Computed values

Q: What does DD-RSH-CAM give for the O vacancy (VO) in orthorhombic InLaO3 (space group Pnma, #62) (site 4c at 0.46 0.25 0.61) (remark: further charges may be stable)?
A: The transition level ε(+2/+1) measured from the VBM is 3.43 eV, the transition level ε(+2/+1) measured down from the CBM is 1.85 eV, the transition level ε(+1/0) measured from the VBM is 3.60 eV and the donor ionization energy (+1/0) is 1.68 eV.

Task: estimate the HSE06 hybrid DFT result for a Cl dopant on a S site (ClS) in In2S3 (space group R-3c, #167) (remark: further charges may be stable).
Answer: transition level ε(+1/0) measured from the VBM 1.39 eV and donor ionization energy (+1/0) 0.00 eV

Q: What does r2SCAN with HSE06 band edges give for a F dopant on an O site (FO) in calcium ferrite-type In2O4Sr (site 4c at 0.48 0.25 0.28) (remark: further charges may be stable)?
A: The transition level ε(+1/0) measured from the VBM is 3.44 eV and the donor ionization energy (+1/0) is 0.02 eV.

Q: What does r2SCAN meta-GGA give for the S-S pair (SO–SO) in α-quartz O2Si (remark: at or just beyond a band edge in HSE06)?
A: The acceptor ionization energy (0/-1) is 6.98 eV.

Q: What does r2SCAN+rVV10 with HSE06 band edges give for the Cd vacancy (VCd) in Cd2HgTe3 (space group Cmc2_1, #36) (remark: further charges may be stable)?
A: The transition level ε(0/-2) measured from the VBM is 0.32 eV and the transition level ε(0/-2) measured down from the CBM is 0.75 eV.

Task: estimate the HSE06 hybrid DFT result for Ga on Cu's site in Cu3Ga3Te4Se2 (space group C2) (site 4c at 0.04 0 0.29) (remark: further charges may be stable).
Answer: transition level ε(+2/0) measured from the VBM 0.70 eV and transition level ε(+2/0) measured down from the CBM 0.61 eV

Task: estimate the DD-RSH-CAM result for a Sc self-interstitial (Sc_i) in I3Sc (space group R-3, #148) (remark: further charges may be stable).
Answer: transition level ε(+3/+2) measured from the VBM 1.73 eV, transition level ε(+3/+2) measured down from the CBM 2.25 eV, transition level ε(+2/+1) measured from the VBM 2.94 eV, transition level ε(+2/+1) measured down from the CBM 1.04 eV, transition level ε(+1/0) measured from the VBM 3.27 eV and donor ionization energy (+1/0) 0.71 eV

Task: estimate the HSE06 hybrid DFT result for Sn on In's site next to a vacancy of Ga in InGaZnO4 (space group P2/m) (an ordered alloy) (remark: the host may rearrange around Sn_In–v_Ga(+1)).
Answer: transition level ε(+1/-1) measured from the VBM 1.29 eV and transition level ε(+1/-1) measured down from the CBM 1.70 eV